cubic CsCdCl3 in Pm-3m by r²SCAN -> unit cell volume 145.5 Å³, number of formula units Z 1, volume per atom 29.10 Å³
orthorhombic IrNb14Pt in No. 65 by r²SCAN -> unit cell volume 559.7 Å³, number of formula units Z 2
Y2Ge in I4/mmm by r²SCAN -> cell volume (Z = 4) 308.5 Å³
tetragonal P2ScTi3 in No. 107 by GGA-PBEsol -> conventional cell volume 181.5 Å³, number of formula units Z 2
LiTe2O4Cl in P4/mmm by r2SCAN+rVV10 -> volume of the unit cell (Z = 1) 111.8 Å³
cubic LiRh2Tl in No. 225 by r²SCAN -> volume of the unit cell 245.8 Å³, number of formula units Z 4, volume per atom 15.36 Å³
cubic Ba4Fe6O13 in No. 217 by r2SCAN+U -> unit cell volume 890.6 Å³, number of atoms in the cell 46
tetragonal HfN2W2Zr in No. 99 by DFT-LDA -> unit-cell volume (6 atoms) 77.97 Å³, volume per atom 13.00 Å³
marcasite-type FeSe2 in Pnnm by vdW-DF2 -> conventional cell volume (Z = 2) 112.7 Å³
rhombohedral KNbO3 in No. 160 by GGA-PBEsol -> unit cell volume (hexagonal axes) 192.5 Å³, number of formula units Z 3
monoclinic AlFe3Ni6 in No. 11 by r²SCAN -> volume of the unit cell 223.2 Å³, number of formula units Z 2, volume per atom 11.16 Å³
β-lead(II) oxide in No. 57 by r2SCAN+rVV10 -> volume of the unit cell (8 atoms) 153.8 Å³, volume per atom 19.22 Å³
Ag in Fm-3m by r²SCAN -> cell volume V 69.20 Å³, number of atoms in the cell 4
monoclinic Mg(OH)2·H2O in No. 5 by vdW-DF-cx -> unit cell volume 128.2 Å³, number of formula units Z 2, volume per atom 8.010 Å³
InTl2GaSe4 in P2/m by GGA-PBEsol -> cell volume V 200.6 Å³, number of formula units Z 1, volume per atom 25.08 Å³
trigonal Ba3O9PbSnZr in No. 156 by r2SCAN+rVV10 -> cell volume (Z = 1) 220.9 Å³